Simulation summary

Ba6SbB3S12 (P21/c) by BLYP (remark: it relaxed far from the starting structure) → volume of the conventional unit cell (Z = 4) 2520 Å³